Computed values

[r2SCAN+rVV10] film of Au(110) on Fe3Al(110): work of separation = 3.24 J/m^2, shortest distance across the interface = 2.62 Å, contact potential difference = 0.213 eV